V2MoCr (Fm-3m) by MVS → calculated band-gap energy 0.00 eV
AgPbBiF6 (P-31c) by r2SCAN meta-GGA → nearest-neighbour Bi–F distance 2.27 Å, nearest-neighbour Ag–F distance 2.46 Å, nearest-neighbour Pb–F distance 2.47 Å
CaLa2IrO6 (P21/c) by r2SCAN meta-GGA → effective mass of electrons 7.40 mₑ
ordered InAs0.75P0.25 (P-43m), substitutional O on the P site (OP) by DD-RSH-CAM → transition level ε(0/+) measured from the VBM 0.71 eV, transition level ε(0/+) measured down from the CBM 0.00 eV
ordered Cd0.25Zn0.75Se (P-4m2), substitutional Nd on the Cd site (NdCd) by r2SCAN+rVV10 with HSE06 band edges (remark: 4f levels left out) → transition level ε(0/+) measured from the VBM 2.09 eV, transition level ε(0/+) measured down from the CBM 0.02 eV
MnNi4Ga3 (R-3m) by r2SCAN, with independent particles → imaginary part of the film's refractive index at 193 nm 2.27, film RI at 193 nm 1.97, thickness for OD 3 at 193 nm 47 nm
alpha-manganese sulphate by vdW-DF-cx (remark: in its own antiferromagnetic order) → magnetic moment per atom 0.00 μ_B/atom
AgMg2AlTe4 (I-42m), substitutional Be on the Al site (BeAl) by r2SCAN+rVV10 with HSE06 band edges → no. of unpaired electrons for defect charge 0 1, no. of unpaired electrons for defect charge -1 0.00
V3CuN (Pm-3m) by r2SCAN meta-GGA (remark: doubtful) → lowest optical-branch frequency at the BZ center (negative for an imaginary mode) 181.2 cm^-1
Ba2FeWO6 (R-3m) by r2SCAN+U → energy above the hull (EAH) 41 meV atom⁻¹, mass density 7.24 g/cm³
SrGe on H-terminated diamond(110) by r2SCAN meta-GGA → interface energy E_int -0.09 J m⁻²
MnBi2O6 (P-31m) by PET-OMat-S (machine-learned potential) (remark: not the ground state) → mean atomic volume 14.0 A^3/atom
Mn3Fe2 (R-3m) by r2SCAN + spin-orbit coupling → anisotropy constant K -3.24 MJ/m³, magnetic anisotropy ΔE -0.27 meV per magnetic atom
(001)-oriented C6H5O4N3 surface (P21/c) by r2SCAN+rVV10 → specific surface energy 0.13 J m⁻²
Al7BN8 (Cm), substitutional Ta on the Al site (TaAl), Wyckoff 4b, (x, y, z) = (0.34, 0.24, 0.17) by HSE06 hybrid DFT → zero-phonon line for hole capture in charge state +1 3.07 eV, mean phonon energy of the q → q + 1 hole-capture transition with q = +1 86 meV
TbPtAs (F-43m) by BEEF-vdW → Debye temperature (elastic) 176.5 K
Ni5Ir4 (I4/mmm) by r2SCAN meta-GGA → formation energy from the elements 0.02 eV per atom
ordered VI1.5Br0.5 (C2/m) by r2SCAN+U+rVV10 → energy above the hull (EAH) 12 meV atom⁻¹, mass density 4.98 g/cm³, formation energy with SOC -0.856 eV per atom
ZrMnGe (P4/nmm) by r2SCAN meta-GGA → magnetisation μ0M 0.79 T, spin polarization ratio at the Fermi level 6 %
ordered Sr0.5Ca0.5As (P-62m), electron carriers by r2SCAN + spin-orbit coupling (remark: The undoped crystal's own electrons and holes change the coefficient by 10 μV/K or more up to 10¹⁸ per cm³ at 300 K, up to 10¹⁹ at 600 K and up to 10²⁰ at 900 K, and the second set's often at heavier doping and lower temperature too. Those values hang on the gap, and on giving electrons and holes the same relaxation time. r2SCAN usually makes a gap too narrow. HSE06 gives these bands a gap of 0.57 eV) → Seebeck coefficient (1e+18 cm⁻³ doping, 300 K) -589 μV K⁻¹, Seebeck coefficient (1e+19 cm⁻³ doping, 300 K) -408 μV K⁻¹, Seebeck coefficient (1e+20 cm⁻³ doping, 300 K) -210 μV K⁻¹, Seebeck coefficient (1e+21 cm⁻³ doping, 300 K) -32 μV K⁻¹
Fm-3m InTe(110) on R-3m RbHoO2(10-14) by r2SCAN+rVV10 → shortest interatomic distance across the interface 2.11 Å, dipole-induced potential shift at the interface 1.81 eV
ScZr5 (Amm2) by r2SCAN meta-GGA → number of interstitial electrons per formula unit 0.04
YTaSi (P4/nmm) by r2SCAN meta-GGA → mean atomic volume 20.7 A^3/atom
Ag2MgInTe4 (I-4) by r2SCAN+rVV10 → reflectivity (450 nm) 22 %, reflectivity (550 nm) 25 %, reflectivity (633 nm) 19 %, reflectivity (650 nm) 17 %
V5GaGe2 (I4/mcm) by r2SCAN meta-GGA → K0 140 GPa
V4Mo3Al (P4/mmm) by r2SCAN+DMFT at 600 K with a fixed double counting, paramagnetic → Eg (DMFT, paramagnetic) 0.0 eV, DFT+DMFT mass enhancement factor 1.20, Sommerfeld constant per formula unit calculated within DMFT 12.2 mJ/(mol K²), largest instantaneous local magnetic moment along one axis from DMFT 1.81 μ_B, maximum single-axis long-lived local moment of the paramagnetic phase from DMFT 0.10 μ_B
Zr2V3Pt (P63/mmc), (10-10) surface, 8.8 Å film by DFT (PBEsol) → workfunction 3.73 eV
TlAm2I6 (P-31m) by r2SCAN+rVV10 → magnetic moment on the americium atom 6.36 μ_B, magnetic moment on the iodine atom -0.04 μ_B
RbCd(CO3)F (P-6m2), positive charge carriers (holes) by HSE06 + spin-orbit coupling (remark: The holes are so heavy that they may hop rather than move in bands, which the calculation assumes) → maximum power factor divided by relaxation time at 300 K 14 ×10¹⁰ W/(m K² s), maximum power factor divided by relaxation time at 600 K 25 ×10¹⁰ W/(m K² s), maximum power factor divided by relaxation time at 900 K 26 ×10¹⁰ W/(m K² s)
P3N5 (phosphorus(V) nitride) (P21/c), (10-2) facet by r2SCAN meta-GGA → specific surface energy 0.63 J m⁻²
Na4CoPoO6 (P2/c) by r2SCAN+U → magnetic moment per atom 0.25 μ_B/atom
monoclinic HfO2 (P21/c), S on O's site by r2SCAN meta-GGA → transition level ε(2+/4+) measured from the VBM 0.67 eV, transition level ε(0/2+) measured from the VBM 1.23 eV, transition level ε(−/0) measured from the VBM 4.71 eV